Simulation summary

Compound; Space group; Functional; Result
SrMn2C2; I4/mmm, no. 139; HSE; "unit-cell volume 135.7 Å³; number of atoms in the cell 10"
ScB2N3; R32; rVV10; unit-cell volume (hexagonal axes, Z = 6) 418.8 Å³
SnB2TiO6; R-3, no. 148; r²SCAN; unit-cell volume (hexagonal axes, Z = 3) 333.8 Å³
Ca2CdAsBi; Cmc2_1, no. 36; r²SCAN; "unit-cell volume 573.4 Å³; number of formula units Z 4; volume per atom 28.67 Å³"
Pb5SeS4; C2/m; r2SCAN+rVV10; "unit-cell volume 535.0 Å³; number of formula units Z 2; volume per atom 26.75 Å³"
SnZnO2; Pm, no. 6; PBE+D3(BJ); unit-cell volume (Z = 3) 180.3 Å³
LaOSe; I4_1/acd, no. 142; r²SCAN; unit-cell volume (Z = 16) 1008 Å³
spinel LiTi2O4; Fd-3m, no. 227; LDA; "unit-cell volume 563.9 Å³; number of formula units Z 8"
CsAlSbH; R3m, no. 160; GGA-PBEsol; "unit-cell volume (hexagonal axes) 341.2 Å³; number of atoms in the cell 12; volume per atom 28.44 Å³"
TiTe2; R3m, no. 160; HSE06+D3(BJ); "unit-cell volume (hexagonal axes, 9 atoms) 227.1 Å³; volume per atom 25.23 Å³"
B2NP; R3m, no. 160; AM05; "unit-cell volume (hexagonal axes) 104.3 Å³; number of formula units Z 3"
Zn2SeTe; P3m1, no. 156; Stillinger-Weber (force field); "unit-cell volume 102.6 Å³; number of formula units Z 1"